[PBEsol] hexagonal Li1 O1 in P-6m2, hexagonal: cell volume (4 atoms) = 32.82 Å³, volume per atom = 8.204 Å³
[r2SCAN+SOC] In2Sn in P63/mmc: unit cell volume (6 atoms) = 161.4 Å³
[HSE12s] tetragonal C2 Pb5 Sn1 in I-4, tetragonal: unit-cell volume (Z = 2) = 434.0 Å³, volume per atom = 27.12 Å³
[r2SCAN] orthorhombic Pd1 Ra5 Tl2 in Fmmm, orthorhombic: unit-cell volume (64 atoms) = 2947 Å³, volume per atom = 46.04 Å³
[PET-MAD-S 1.6 (machine-learned potential)] CaAg2InS4 in I-42m: unit cell volume (Z = 2) = 354.8 Å³
[PBEsol] orthorhombic La1 Pd2 Y1 in Amm2, orthorhombic: unit cell volume = 184.2 Å³, number of atoms in the cell = 8, volume per atom = 23.03 Å³
[HSE06] monoclinic Cu1 Te2 Y1 in Cm, monoclinic: volume of the unit cell (8 atoms) = 228.2 Å³
[MACE-MPA-0 (machine-learned potential)] NiPt2 in Fm-3m: conventional cell volume (12 atoms) = 192.3 Å³, volume per atom = 16.03 Å³
[r2SCAN+U] orthorhombic Ag1 Cu3 O2 in Ibam, orthorhombic: unit cell volume (Z = 4) = 337.9 Å³, volume per atom = 14.08 Å³
[PBEsol] trigonal Ga1 La7 O48 Sb8 Ti8 in P312, trigonal: cell volume V (72 atoms) = 932.4 Å³
[LDA] ZrAlC2 in P4/mmm: volume of the unit cell = 44.70 Å³, number of formula units Z = 1, volume per atom = 11.18 Å³
[PET-OMat-S (machine-learned potential)] Ag4Sn2S2Te3Se in P1: cell volume V (12 atoms) = 360.3 Å³, volume per atom = 30.03 Å³
[PBEsol] tetragonal Co3 Mn4 Pt1 in P4/mmm, tetragonal: unit cell volume = 95.67 Å³, number of formula units Z = 1
[LDA] MgIrNiIn in F-43m: unit cell volume (Z = 4) = 232.6 Å³
[r2SCAN] Ti2CuIn in I4/mmm: unit cell volume = 266.1 Å³, number of atoms in the cell = 16
[PBE] β-Sn3N4 in P63/m: unit cell volume = 240.0 Å³, number of atoms in the cell = 14, volume per atom = 17.14 Å³
[r2SCAN] orthorhombic Hf1 O8 Ti3 in C222, orthorhombic: unit cell volume = 289.2 Å³, number of formula units Z = 2
[vdW-DF-cx] cubic Co1 Fe1 Si1 Ti1 in F-43m, cubic: unit cell volume = 182.3 Å³, number of atoms in the cell = 16
[PBE] monoclinic Ge1 Si3 Sn4 in Cm, monoclinic: unit cell volume = 452.1 Å³, number of atoms in the cell = 16, volume per atom = 28.26 Å³
[LAK] tetragonal Cu1 N2 S2 Y3 in P-4m2, tetragonal: cell volume (Z = 1) = 168.9 Å³
[r2SCAN] monoclinic Mg1 N5 Nb2 Sc1 in P2/m, monoclinic: unit cell volume = 465.1 Å³, number of formula units Z = 4
[r2SCAN] orthorhombic N4 Sc2 W1 in Pnma, orthorhombic: conventional cell volume = 365.4 Å³, number of formula units Z = 4, volume per atom = 13.05 Å³
[r2SCAN] rhombohedral Bi2 Li1 Te4 in R-3m, rhombohedral: volume of the unit cell (hexagonal axes, 21 atoms) = 673.9 Å³
[PBEsol] orthorhombic As4 Ga2 In6 P3 Sb1 in Fmm2, orthorhombic: unit cell volume = 1689 Å³, number of formula units Z = 4